{"compound": "MgLi2SiS4", "space_group": "I-42m", "method": "PET-MAD-S 1.6 (machine-learned potential)", "cell volume V (16 atoms) [Å³]": 319.7}
{"compound": "alpha-MnMoO4", "space_group": "C2/m", "method": "r2SCAN+D3", "remark": "D3 may have made this false", "cell volume V (48 atoms) [Å³]": 670.6}
{"compound": "manganese tetrafluoride", "space_group": "I41md", "method": "r2SCAN+U", "cell volume V (20 atoms) [Å³]": 228.2}
{"compound": "Ga7P2As2Sb3", "space_group": "I-4m2", "method": "r²SCAN", "cell volume V (28 atoms) [Å³]": 685.2}
{"compound": "TeAsBr", "space_group": "C2/m", "method": "r2SCAN+D3(BJ)", "cell volume V [Å³]": 343.1, "number of formula units Z": 4}
{"compound": "AuF2", "space_group": "Immm", "method": "r²SCAN", "cell volume V [Å³]": 97.68, "number of atoms in the cell": 6}
{"compound": "NaLi3Be4Sb4", "space_group": "I4mm", "method": "HSE", "cell volume V [Å³]": 453.2, "number of atoms in the cell": 24, "volume per atom [Å³]": 18.88}
{"compound": "Ga4Ge4Te3S", "space_group": "Pm", "method": "r2SCAN+D3(BJ)", "cell volume V [Å³]": 317.0, "number of atoms in the cell": 12}